Calculated properties

PtRhB (Fdd2, #43) by r2SCAN => Rh 4d PDOS at EF (states/eV/Rh atom) 0.67, Pt 5d PDOS at EF (states/eV/Pt atom) 0.47, B 2p PDOS at EF (states/eV/B atom) 0.091
Al3Au8Sr3 (C2/m, #12) by r2SCAN => Sr 4d PDOS at EF (states/eV/Sr atom) 0.45, Au 5d PDOS at EF (states/eV/Au atom) 0.073, Al 3p PDOS at EF (states/eV/Al atom) 0.59
Ir3FeCa2Si4 (P-4m2, #115) by r2SCAN => Ca 3d PDOS at EF (states/eV/Ca atom) 0.34, Fe 3d PDOS at EF (states/eV/Fe atom) 1.22, Ir 5d PDOS at EF (states/eV/Ir atom) 0.45, Si 3p PDOS at EF (states/eV/Si atom) 0.35
NiFeY (Imma, #74) by r2SCAN => Y 4d PDOS at EF (states/eV/Y atom) 0.58, Fe 3d PDOS at EF (states/eV/Fe atom) 0.81, Ni 3d PDOS at EF (states/eV/Ni atom) 0.38
W2Ta4Ti5 (P-1, #2) by r2SCAN => Ti 3d PDOS at EF (states/eV/Ti atom) 1.28, Ta 5d PDOS at EF (states/eV/Ta atom) 0.93, W 5d PDOS at EF (states/eV/W atom) 0.61
Ga2CuIr2MnV2 (P-4m2, #115) by r2SCAN => V 3d PDOS at EF (states/eV/V atom) 0.76, Mn 3d PDOS at EF (states/eV/Mn atom) 0.51, Ir 5d PDOS at EF (states/eV/Ir atom) 0.22, Cu 3d PDOS at EF (states/eV/Cu atom) 0.054, Ga 4s PDOS at EF (states/eV/Ga atom) 0.012, Ga 4p PDOS at EF (states/eV/Ga atom) 0.090
AlTiZrSc (P4/nmm, #129) by r2SCAN => Sc 3d PDOS at EF (states/eV/Sc atom) 0.78, Zr 4d PDOS at EF (states/eV/Zr atom) 0.62, Ti 3d PDOS at EF (states/eV/Ti atom) 0.99, Al 3p PDOS at EF (states/eV/Al atom) 0.22
NiNb6As2 (P-62m, #189) by r2SCAN => Nb 4d PDOS at EF (states/eV/Nb atom) 0.99, Ni 3d PDOS at EF (states/eV/Ni atom) 0.73, As 4s PDOS at EF (states/eV/As atom) 0.014, As 4p PDOS at EF (states/eV/As atom) 0.12
CoGeON (P4/mmm) by r2SCAN => Co 3d PDOS at EF (states/eV/Co atom) 0.45, Ge 4s PDOS at EF (states/eV/Ge atom) 0.13, Ge 4p PDOS at EF (states/eV/Ge atom) 0.049, O 2p PDOS at EF (states/eV/O atom) 0.078, N 2p PDOS at EF (states/eV/N atom) 0.087
YMgCu (C2/m) by r2SCAN => Y 4d PDOS at EF (states/eV/Y atom) 1.24, Cu 3d PDOS at EF (states/eV/Cu atom) 0.080
ZnRuMo (I4mm, #107) by r2SCAN => Mo 4d PDOS at EF (states/eV/Mo atom) 0.73, Ru 4d PDOS at EF (states/eV/Ru atom) 0.52, Zn 3d PDOS at EF (states/eV/Zn atom) 0.023
ZnCuNb (P21/m, #11) by r2SCAN => Nb 4d PDOS at EF (states/eV/Nb atom) 0.93, Cu 3d PDOS at EF (states/eV/Cu atom) 0.11, Zn 3d PDOS at EF (states/eV/Zn atom) 0.016
Ca2MgIr4Ge3 (P-4m2) by r2SCAN => Ca 3d PDOS at EF (states/eV/Ca atom) 0.22, Ir 5d PDOS at EF (states/eV/Ir atom) 0.35, Ge 4s PDOS at EF (states/eV/Ge atom) 0.054, Ge 4p PDOS at EF (states/eV/Ge atom) 0.27
Sc3Mg2Zr3 (Immm) by r2SCAN => Sc 3d PDOS at EF (states/eV/Sc atom) 0.47, Zr 4d PDOS at EF (states/eV/Zr atom) 0.73
BeFe2W (Fm-3m, #225) by r2SCAN => W 5d PDOS at EF (states/eV/W atom) 0.12, Fe 3d PDOS at EF (states/eV/Fe atom) 0.51
Au5Rh2Ba12 (C2/m, #12) by r2SCAN => Ba 5d PDOS at EF (states/eV/Ba atom) 0.70, Rh 4d PDOS at EF (states/eV/Rh atom) 0.077, Au 5d PDOS at EF (states/eV/Au atom) 0.022
Sn4Zr3La2 (P21/c, #14) by r2SCAN => La 5d PDOS at EF (states/eV/La atom) 0.83, La 4f PDOS at EF (states/eV/La atom) 0.069, Zr 4d PDOS at EF (states/eV/Zr atom) 1.15, Sn 5s PDOS at EF (states/eV/Sn atom) 0.008, Sn 5p PDOS at EF (states/eV/Sn atom) 0.13
Al3Ga3Ti2 (Pmmm, #47) by r2SCAN => Ti 3d PDOS at EF (states/eV/Ti atom) 1.27, Ga 4s PDOS at EF (states/eV/Ga atom) 0.072, Ga 4p PDOS at EF (states/eV/Ga atom) 0.22, Al 3p PDOS at EF (states/eV/Al atom) 0.16
Gd4SiCl6 (Pbam, #55) by r2SCAN+rVV10 => Gd 5d PDOS at EF (states/eV/Gd atom) 0.52, Gd 4f PDOS at EF (states/eV/Gd atom) 0.054, Si 3p PDOS at EF (states/eV/Si atom) 0.048, Cl 3p PDOS at EF (states/eV/Cl atom) 0.027
PbRh6U (P4/mmm, #123) by r2SCAN => U 6d PDOS at EF (states/eV/U atom) 0.23, U 5f PDOS at EF (states/eV/U atom) 0.93, Rh 4d PDOS at EF (states/eV/Rh atom) 0.71, Pb 6s PDOS at EF (states/eV/Pb atom) 0.051, Pb 6p PDOS at EF (states/eV/Pb atom) 0.24
BaCd2 (Imma) by r2SCAN => Ba 5d PDOS at EF (states/eV/Ba atom) 0.90, Cd 4d PDOS at EF (states/eV/Cd atom) 0.004
RhNiCa2Si2 (P-4m2, #115) by r2SCAN => Ca 3d PDOS at EF (states/eV/Ca atom) 0.48, Ni 3d PDOS at EF (states/eV/Ni atom) 0.61, Rh 4d PDOS at EF (states/eV/Rh atom) 0.60, Si 3p PDOS at EF (states/eV/Si atom) 0.47
Pt5Fe (P-62m, #189) by r2SCAN => Fe 3d PDOS at EF (states/eV/Fe atom) 0.35, Pt 5d PDOS at EF (states/eV/Pt atom) 0.66
CrNbP (P-62m, #189) by r2SCAN => Nb 4d PDOS at EF (states/eV/Nb atom) 0.56, Cr 3d PDOS at EF (states/eV/Cr atom) 0.84, P 3p PDOS at EF (states/eV/P atom) 0.076
In4IrRhSr2 (Amm2, #38) by r2SCAN => Sr 4d PDOS at EF (states/eV/Sr atom) 0.32, Rh 4d PDOS at EF (states/eV/Rh atom) 0.46, Ir 5d PDOS at EF (states/eV/Ir atom) 0.52, In 5s PDOS at EF (states/eV/In atom) 0.050, In 5p PDOS at EF (states/eV/In atom) 0.45
Sr2GeSbAs (P21/m) by r2SCAN+rVV10 => Sr 4d PDOS at EF (states/eV/Sr atom) 0.044, Ge 4s PDOS at EF (states/eV/Ge atom) 0.047, Ge 4p PDOS at EF (states/eV/Ge atom) 0.089, Sb 5s PDOS at EF (states/eV/Sb atom) 0.018, Sb 5p PDOS at EF (states/eV/Sb atom) 0.21, As 4s PDOS at EF (states/eV/As atom) 0.001
GaAg2Mg7 (P3m1, #156) by r2SCAN => Ag 4d PDOS at EF (states/eV/Ag atom) 0.019, Ga 4s PDOS at EF (states/eV/Ga atom) 0.038, Ga 4p PDOS at EF (states/eV/Ga atom) 0.53
Pt5Cu3 (P1) by r2SCAN => Pt 5d PDOS at EF (states/eV/Pt atom) 1.11, Cu 3d PDOS at EF (states/eV/Cu atom) 0.28
FeMnCaAs2 (I-4m2, #119) by r2SCAN => Ca 3d PDOS at EF (states/eV/Ca atom) 0.041, Mn 3d PDOS at EF (states/eV/Mn atom) 0.17, Fe 3d PDOS at EF (states/eV/Fe atom) 0.23, As 4s PDOS at EF (states/eV/As atom) 0.004, As 4p PDOS at EF (states/eV/As atom) 0.093
HfFeTl2O6 (R3, #146) by r2SCAN+U => Tl 6s PDOS at EF (states/eV/Tl atom) 0.26, Tl 6p PDOS at EF (states/eV/Tl atom) 0.012, Fe 3d PDOS at EF (states/eV/Fe atom) 0.16, Hf 5d PDOS at EF (states/eV/Hf atom) 0.027, O 2p PDOS at EF (states/eV/O atom) 0.074
ZnRhMn2 (F-43m, #216) by r2SCAN => Mn 3d PDOS at EF (states/eV/Mn atom) 0.44, Rh 4d PDOS at EF (states/eV/Rh atom) 0.31, Zn 3d PDOS at EF (states/eV/Zn atom) 0.009
BiGa3Pt4Ca2 (P-4m2, #115) by r2SCAN => Ca 3d PDOS at EF (states/eV/Ca atom) 0.32, Pt 5d PDOS at EF (states/eV/Pt atom) 0.23, Ga 4s PDOS at EF (states/eV/Ga atom) 0.055, Ga 4p PDOS at EF (states/eV/Ga atom) 0.41, Bi 6s PDOS at EF (states/eV/Bi atom) 0.045, Bi 6p PDOS at EF (states/eV/Bi atom) 0.37